Ba6Mg11F34 [P-1], at 300 K by r2SCAN -> median phonon MFP for thermal transport 25 nm, median velocity of the phonons responsible for heat conduction 2.6 km/s, thermal-conductivity-weighted median phonon lifetime 7.9 ps
monoclinic Ba2SrIrO6 [C2/m], for T = 300 K by r2SCAN -> median phonon MFP for thermal transport 2.6 nm, median velocity of the phonons responsible for heat conduction 2.0 km/s, thermal-conductivity-weighted median phonon lifetime 1.7 ps
triclinic InPSe2S2 [P1], for T = 600 K by r2SCAN+rVV10 -> median phonon MFP for thermal transport 21 nm, median velocity of the phonons responsible for heat conduction 1.9 km/s, thermal-conductivity-weighted median phonon lifetime 11 ps
tetragonal Ca4AsNSe [I4mm], for T = 300 K by r2SCAN -> median phonon MFP for thermal transport 18 nm, median velocity of the phonons responsible for heat conduction 3.0 km/s, thermal-conductivity-weighted median phonon lifetime 6.5 ps
wurtzite-stannite Cu2ZnGeS4 [Pmn21], at 300 K by r2SCAN -> median phonon MFP for thermal transport 170 nm, median velocity of the phonons responsible for heat conduction 2.6 km/s, thermal-conductivity-weighted median phonon lifetime 59 ps
cadmium chromium sulfide thiospinel, for T = 600 K by r2SCAN -> median phonon MFP for thermal transport 54 nm, median velocity of the phonons responsible for heat conduction 2.7 km/s, thermal-conductivity-weighted median phonon lifetime 18 ps
γ-triphosphorus pentanitride, for T = 300 K by r2SCAN -> median phonon MFP for thermal transport 120 nm, median velocity of the phonons responsible for heat conduction 6.2 km/s, thermal-conductivity-weighted median phonon lifetime 13 ps
triclinic BiZrO4 [P-1], for T = 300 K by r2SCAN -> median phonon MFP for thermal transport 20 nm, median velocity of the phonons responsible for heat conduction 2.4 km/s, thermal-conductivity-weighted median phonon lifetime 8.0 ps
Ba7Pd(BO3)6 [R-3], at 300 K by r2SCAN -> median phonon MFP for thermal transport 20 nm, median velocity of the phonons responsible for heat conduction 2.0 km/s, thermal-conductivity-weighted median phonon lifetime 9.3 ps
orthorhombic Sr2MnAlO5 [Ima2], for T = 300 K by r2SCAN+U -> median phonon MFP for thermal transport 18 nm, median velocity of the phonons responsible for heat conduction 3.4 km/s, thermal-conductivity-weighted median phonon lifetime 5.2 ps
rhombohedral Ba3(AsO4)2 (barium arsenate) [R-3m], for T = 300 K by r2SCAN -> median phonon MFP for thermal transport 8.2 nm, median velocity of the phonons responsible for heat conduction 2.3 km/s, thermal-conductivity-weighted median phonon lifetime 2.9 ps
tetragonal BaCrS2 [P4/nmm], for T = 300 K by r2SCAN -> median phonon MFP for thermal transport 13 nm, median velocity of the phonons responsible for heat conduction 2.0 km/s, thermal-conductivity-weighted median phonon lifetime 6.5 ps
tetragonal ordered Mg0.5Zn0.5SiP2 [I-4], for T = 600 K by r2SCAN -> median phonon MFP for thermal transport 140 nm, median velocity of the phonons responsible for heat conduction 3.7 km/s, thermal-conductivity-weighted median phonon lifetime 30 ps
orthorhombic MgSiN2 [Pna21], at 600 K by r2SCAN -> median phonon MFP for thermal transport 74 nm, median velocity of the phonons responsible for heat conduction 5.6 km/s, thermal-conductivity-weighted median phonon lifetime 12 ps
monoclinic CaLa2TiO6 [P21/c], for T = 300 K by r2SCAN -> median phonon MFP for thermal transport 40 nm, median velocity of the phonons responsible for heat conduction 3.1 km/s, thermal-conductivity-weighted median phonon lifetime 11 ps
Ba2LaAlS5 [Cmc21], at 300 K by r2SCAN+rVV10 -> median phonon MFP for thermal transport 24 nm, median velocity of the phonons responsible for heat conduction 2.0 km/s, thermal-conductivity-weighted median phonon lifetime 12 ps
monoclinic CuAlTeSe [Cc], for T = 300 K by r2SCAN -> median phonon MFP for thermal transport 150 nm, median velocity of the phonons responsible for heat conduction 2.2 km/s, thermal-conductivity-weighted median phonon lifetime 59 ps